C12H12ErNaO12 in No. 20 / r2SCAN+rVV10 / conventional cell volume 1502 Å³ / number of formula units Z 4
RuAsP in No. 31 / r2SCAN / unit cell volume 94.20 Å³ / number of formula units Z 2 / volume per atom 15.70 Å³
Zr2CN in No. 123 / CHGNet 0.3.0 (machine-learned potential) / unit cell volume 152.8 Å³ / number of atoms in the cell 12 / volume per atom 12.74 Å³
CaMgAl in No. 38 / r2SCAN / cell volume V (Z = 8) 583.4 Å³ / volume per atom 24.31 Å³
Hg2SSe in No. 115 / CHGNet 0.3.0 (machine-learned potential) / volume of the unit cell 114.7 Å³ / number of formula units Z 1
TlAgI2 in No. 140 / r2SCAN+rVV10 / cell volume V (16 atoms) 526.7 Å³
BaPbO2 in No. 123 / MACE-MPA-0 (machine-learned potential) / unit cell volume 80.20 Å³ / number of formula units Z 1
Hf2ZrCrN4 in Pmmm / PET-OMat-S (machine-learned potential) / cell volume V (8 atoms) 89.62 Å³
Ta4Mo in No. 166 / PBEsol / conventional cell volume (hexagonal axes, 15 atoms) 256.5 Å³
Nb2ZnBi2 in No. 71 / PBE / volume of the conventional unit cell (Z = 2) 221.0 Å³
BaCaSbH in No. 187 / LDA / unit-cell volume (Z = 1) 105.9 Å³
Ru2Pt in P-6m2 / HSE06 / unit-cell volume (6 atoms) 83.22 Å³ / volume per atom 13.87 Å³
Ag2PbSeTe2 in No. 36 / mBEEF / cell volume V 783.6 Å³ / number of atoms in the cell 24
K2O (dipotassium monoxide) in No. 136 / r2SCAN / conventional cell volume (6 atoms) 154.3 Å³ / volume per atom 25.72 Å³
InAl2N3 in No. 146 / PET-OMAD-S+D3(BJ) (machine-learned potential) / unit cell volume (hexagonal axes, 36 atoms) 425.4 Å³
Hg7S3SeTe3 in No. 160 / r2SCAN / unit cell volume (hexagonal axes) 1278 Å³ / number of atoms in the cell 42